r2SCAN+rVV10 gives the (100) surface of Cs3AlTe3 [P21/c] (ending in Cs over CsTe, from the bulk band edges) a surface ionization potential (IP) of 3.8 eV. HSE06 hybrid DFT predicts that the (001) melilite-type Ba2CoSi2O7 surface (top layer 2 Ba, then 2 O, from the bulk band edges) has a surface ionization potential (IP) of 2.6 eV.